Al4N3P (P3m1, no. 156) (at a pressure of 6 GPa) was studied in HSE06 (remark: without LO-TO splitting), where its highest zone-center phonon frequency equals 821 cm-1.
Within r²SCAN, the (310) surface of Ti2In5 (P4/mbm) (ending in In over Ti) is found to have a work function of 4.2 eV.
SnK2I4 (Cmmm, no. 65) was studied in r²SCAN+rVV10, where its energy above hull equals 23 meV/atom, its cohesive energy equals 2.76 eV/atom, its density equals 3.59 g/cm³ and its formation energy with spin-orbit coupling equals -1.155 eV/atom.
Within r²SCAN, ordered Mg0.2Cd0.8Se (I-4, no. 82) (remark: without LO-TO splitting) is found to have a highest zone-center phonon frequency of 275 cm-1.
Within r²SCAN, Li2Sr2Ge3 (Cmcm) is found to have an absorption of a small sphere in water (400 to 700 nm) of 12 μm²/μm³ and an absorption of a small sphere in water (700 to 1350 nm) of 11 μm²/μm³.
N-type carriers in Ga2BaO4 (Cc, no. 9) was studied in HSE06+SOC, where its Seebeck coefficient at 600 K (doping 1e+18 per cm³) equals -464 μV/K, its Seebeck coefficient at 600 K (doping 1e+19 per cm³) equals -269 μV/K and its Seebeck coefficient at 600 K (doping 1e+20 per cm³) equals -104 μV/K.
Within HSE06, La2MnO2Se2 (P-4m2) is found to have a computed band gap of 3.3 eV.
wurtzite CdSe (P63mc, no. 186) was studied in r²SCAN, where its lowest optical phonon at the zone centre (negative if imaginary) equals 33.98 cm⁻¹, its mean lattice thermal conductivity at 300 K equals 8.116 W/(m K), its lattice thermal conductivity across the c axis at 300 K equals 7.776 W/(m K), its lattice thermal conductivity along the c axis at 300 K equals 8.795 W/(m K) and its mean lattice thermal conductivity at 300 K with a single isotope of each element equals 8.345 W/(m K). When it is measured, the thermal conductivity is 0.063 W/(cm K) (300 K), the thermal conductivity is 6.2 W/(m K) (hexagonal, point group 6mm, single crystal, in the basal plane, 293 K) and the thermal conductivity is 6.9 W/(m K) (hexagonal, point group 6mm, single crystal, along c, 293 K).